crystal	symmetry	theory	result
intermetallic Sr2NiPd3Sn4	P-4m2, #115	DFT (r2SCAN)	electrons per atom (filled shells, Ni 3d) 9.0; band centre from the Fermi level (filled shells, Ni 3d) -1.52 eV; electrons per atom (filled shells, Pd 4d) 9.4; band centre from the Fermi level (filled shells, Pd 4d) -3.34 eV; electrons per atom (filled shells, Sn 5s) 1.5; band centre from the Fermi level (filled shells, Sn 5s) -7.52 eV
AgAu12Zn3	P4/mmm	DFT (r2SCAN)	electrons per atom (filled shells, Ag 4d) 9.9; band centre from the Fermi level (filled shells, Ag 4d) -4.59 eV; electrons per atom (filled shells, Au 5d) 9.8; band centre from the Fermi level (filled shells, Au 5d) -4.68 eV; electrons per atom (filled shells, Zn 3d) 10; band centre from the Fermi level (filled shells, Zn 3d) -7.83 eV
ZnCoON	P4/nmm	DFT (r2SCAN)	electrons per atom (filled shells, N 2p) 4.7; band centre from the valence band top (filled shells, N 2p) -3.55 eV
Mg2MnTi2S6	C2/m	DFT (r2SCAN)	electrons per atom (filled shells, Mn 3d) 5.3; band centre from the Fermi level (filled shells, Mn 3d) -3.40 eV; electrons per atom (filled shells, Ti 3d) 2.7; band centre from the Fermi level (filled shells, Ti 3d) -3.05 eV; electrons per atom (filled shells, S 3p) 5.0; band centre from the Fermi level (filled shells, S 3p) -4.08 eV
Li2MnNpO6	P1	r²SCAN+U	electrons per atom (filled shells, Mn 3d) 4.9; band centre from the valence band top (filled shells, Mn 3d) -3.35 eV; electrons per atom (filled shells, Np 6d) 1.8; band centre from the valence band top (filled shells, Np 6d) -4.10 eV; electrons per atom (filled shells, Np 5f) 3.5; band centre from the valence band top (filled shells, Np 5f) -2.62 eV
nickel silver arsenide NiAgAs2	P-3m1, #164	DFT (r2SCAN)	electrons per atom (filled shells, As 4p) 3.6; band centre from the Fermi level (filled shells, As 4p) -3.92 eV
cesium nickel iron chloride CsNiFe2Cl8	C2/m, #12	r²SCAN+U+rVV10	electrons per atom (filled shells, Cs 5p) 6.0; band centre from the Fermi level (filled shells, Cs 5p) -7.41 eV; electrons per atom (filled shells, Ni 3d) 8.3; band centre from the Fermi level (filled shells, Ni 3d) -4.46 eV; electrons per atom (filled shells, Fe 3d) 6.0; band centre from the Fermi level (filled shells, Fe 3d) -5.49 eV
gold tin antimonide Au2Sn2Sb	Cc, #9	r²SCAN+rVV10	electrons per atom (filled shells, Sb 5s) 1.8; band centre from the Fermi level (filled shells, Sb 5s) -9.30 eV; electrons per atom (filled shells, Sb 5p) 3.3; band centre from the Fermi level (filled shells, Sb 5p) -3.32 eV
intermetallic Sc2NiPd	P4/mmm, #123	DFT (r2SCAN)	electrons per atom (filled shells, Sc 3d) 1.8; band centre from the Fermi level (filled shells, Sc 3d) -2.33 eV; electrons per atom (filled shells, Ni 3d) 8.9; band centre from the Fermi level (filled shells, Ni 3d) -2.14 eV; electrons per atom (filled shells, Pd 4d) 9.3; band centre from the Fermi level (filled shells, Pd 4d) -3.70 eV
intermetallic Ti6Ta2Mo	P-3, #147	DFT (r2SCAN)	electrons per atom (filled shells, Ti 3d) 2.9; band centre from the Fermi level (filled shells, Ti 3d) -1.50 eV; electrons per atom (filled shells, Ta 5d) 4.3; band centre from the Fermi level (filled shells, Ta 5d) -1.82 eV; electrons per atom (filled shells, Mo 4d) 5.5; band centre from the Fermi level (filled shells, Mo 4d) -1.93 eV
intermetallic CsRb3Mg2Sn2	Pm, #6	DFT (r2SCAN)	electrons per atom (filled shells, Sn 5p) 4.1; band centre from the valence band top (filled shells, Sn 5p) -0.75 eV
intermetallic La4NiAu3	Pmm2, #25	DFT (r2SCAN)	electrons per atom (filled shells, Au 5d) 9.5; band centre from the Fermi level (filled shells, Au 5d) -5.07 eV
cesium thallium bismuth chloride Cs2TlBiCl6	P21/c, #14	r²SCAN+rVV10	electrons per atom (filled shells, Cs 5p) 6.0; band centre from the valence band top (filled shells, Cs 5p) -7.48 eV; electrons per atom (filled shells, Tl 6s) 1.9; band centre from the valence band top (filled shells, Tl 6s) -3.68 eV; electrons per atom (filled shells, Tl 6p) 0.8; electrons per atom (filled shells, Bi 6s) 2.0
sodium nickel aluminum fluoride NaNiAlF6	P42nm, #102	r²SCAN+U	electrons per atom (filled shells, Ni 3d) 8.1; band centre from the valence band top (filled shells, Ni 3d) -1.41 eV; electrons per atom (filled shells, Al 3p) 0.5; band centre from the valence band top (filled shells, Al 3p) -3.89 eV; electrons per atom (filled shells, F 2p) 5.7; band centre from the valence band top (filled shells, F 2p) -2.59 eV
Sr4Fe3IrO12	P4/m	r²SCAN+U	electrons per atom (filled shells, Fe 3d) 5.6; band centre from the valence band top (filled shells, Fe 3d) -5.93 eV; electrons per atom (filled shells, Ir 5d) 6.0; band centre from the valence band top (filled shells, Ir 5d) -5.35 eV; electrons per atom (filled shells, O 2p) 5.1; band centre from the valence band top (filled shells, O 2p) -2.78 eV
HfCr3Ge2	P63/mmc	DFT (r2SCAN)	electrons per atom (filled shells, Ge 4p) 3.1; band centre from the Fermi level (filled shells, Ge 4p) -4.02 eV
intermetallic MnNiPdAl	F-43m, #216	DFT (r2SCAN)	electrons per atom (filled shells, Al 3p) 2.6; band centre from the Fermi level (filled shells, Al 3p) -3.78 eV
Sc3PdGa2AlGe2	Amm2, #38	DFT (r2SCAN)	electrons per atom (filled shells, Ga 4p) 2.4; band centre from the Fermi level (filled shells, Ga 4p) -3.97 eV; electrons per atom (filled shells, Al 3p) 2.3; band centre from the Fermi level (filled shells, Al 3p) -4.22 eV; electrons per atom (filled shells, Ge 4s) 1.3; band centre from the Fermi level (filled shells, Ge 4s) -9.52 eV
ruthenium vanadium sulfide RuV3S6	P-1, #2	DFT (r2SCAN)	electrons per atom (filled shells, Ru 4d) 6.9; band centre from the Fermi level (filled shells, Ru 4d) -2.81 eV; electrons per atom (filled shells, V 3d) 3.8; band centre from the Fermi level (filled shells, V 3d) -2.40 eV; electrons per atom (filled shells, S 3p) 4.5; band centre from the Fermi level (filled shells, S 3p) -3.98 eV
Rb2NaCo(CN)6	P21/c	DFT (r2SCAN)	electrons per atom (filled shells, N 2p) 3.7; band centre from the valence band top (filled shells, N 2p) -1.92 eV
LaCoRuGa2	I-4m2	DFT (r2SCAN)	electrons per atom (filled shells, Ru 4d) 7.5; band centre from the Fermi level (filled shells, Ru 4d) -1.97 eV; electrons per atom (filled shells, Ga 4s) 1.1; band centre from the Fermi level (filled shells, Ga 4s) -6.77 eV; electrons per atom (filled shells, Ga 4p) 2.2; band centre from the Fermi level (filled shells, Ga 4p) -2.62 eV
intermetallic Np2MnIr3	R-3m, #166	DFT (r2SCAN)	electrons per atom (filled shells, Np 6d) 2.6; band centre from the Fermi level (filled shells, Np 6d) -3.09 eV; electrons per atom (filled shells, Np 5f) 4.1; band centre from the Fermi level (filled shells, Np 5f) -1.05 eV; electrons per atom (filled shells, Mn 3d) 5.5; band centre from the Fermi level (filled shells, Mn 3d) -2.94 eV
strontium gold gallium nitride Sr2AuGaN	P21/m, #11	DFT (r2SCAN)	electrons per atom (filled shells, Au 5d) 9.7; band centre from the Fermi level (filled shells, Au 5d) -4.69 eV; electrons per atom (filled shells, Ga 4s) 1.4; band centre from the Fermi level (filled shells, Ga 4s) -5.80 eV; electrons per atom (filled shells, Ga 4p) 2.0; band centre from the Fermi level (filled shells, Ga 4p) -2.91 eV
Ba3RhPt6B2	R-3m	DFT (r2SCAN)	electrons per atom (filled shells, B 2p) 2.6; band centre from the Fermi level (filled shells, B 2p) -5.10 eV
intermetallic NaAuSn	Pnma, #62	DFT (r2SCAN)	electrons per atom (filled shells, Au 5d) 9.7; band centre from the Fermi level (filled shells, Au 5d) -4.87 eV; electrons per atom (filled shells, Sn 5s) 1.6; band centre from the Fermi level (filled shells, Sn 5s) -7.33 eV; electrons per atom (filled shells, Sn 5p) 3.0; band centre from the Fermi level (filled shells, Sn 5p) -2.86 eV
Rb2KPuO5	Immm	r²SCAN+U	electrons per atom (filled shells, Pu 5f) 4.8; band centre from the valence band top (filled shells, Pu 5f) -1.80 eV; electrons per atom (filled shells, O 2p) 4.7; band centre from the valence band top (filled shells, O 2p) -1.92 eV
RbBiSiTe4	P21/m, #11	r²SCAN+rVV10	electrons per atom (filled shells, Rb 4p) 6.0; band centre from the valence band top (filled shells, Rb 4p) -11.44 eV; electrons per atom (filled shells, Bi 6s) 2.0; band centre from the valence band top (filled shells, Bi 6s) -10.77 eV; electrons per atom (filled shells, Bi 6p) 2.5; electrons per atom (filled shells, Si 3p) 2.5
Zr2CP	R-3m, #166	DFT (r2SCAN)	electrons per atom (filled shells, Zr 4d) 2.9; electrons per atom (filled shells, C 2p) 3.3; band centre from the Fermi level (filled shells, C 2p) -3.22 eV; electrons per atom (filled shells, P 3p) 3.8; band centre from the Fermi level (filled shells, P 3p) -3.58 eV
palladium platinum arsenide PdPt5As	P4/mmm, #123	DFT (r2SCAN)	electrons per atom (filled shells, As 4p) 3.3; band centre from the Fermi level (filled shells, As 4p) -6.02 eV
cesium gallium bromide CsGaBr4	Pnma, #62	r²SCAN+rVV10	electrons per atom (filled shells, Cs 5p) 6.0; band centre from the valence band top (filled shells, Cs 5p) -6.37 eV; electrons per atom (filled shells, Ga 4s) 0.9; band centre from the valence band top (filled shells, Ga 4s) -6.87 eV; electrons per atom (filled shells, Ga 4p) 1.6; electrons per atom (filled shells, Br 4p) 5.4
rubidium lead protactinium oxide Rb4PbPa3O12	Im-3m, #229	DFT (r2SCAN)	electrons per atom (filled shells, Rb 4p) 5.9; band centre from the Fermi level (filled shells, Rb 4p) -8.69 eV; electrons per atom (filled shells, Pb 6s) 1.0; band centre from the Fermi level (filled shells, Pb 6s) -6.47 eV; electrons per atom (filled shells, Pb 6p) 0.9; band centre from the Fermi level (filled shells, Pb 6p) -2.96 eV
copper scandium sulfide CuScS2	Pnma, #62	DFT (r2SCAN)	electrons per atom (filled shells, Cu 3d) 9.7; band centre from the valence band top (filled shells, Cu 3d) -2.09 eV; electrons per atom (filled shells, Sc 3d) 1.7; electrons per atom (filled shells, S 3p) 4.9; band centre from the valence band top (filled shells, S 3p) -3.47 eV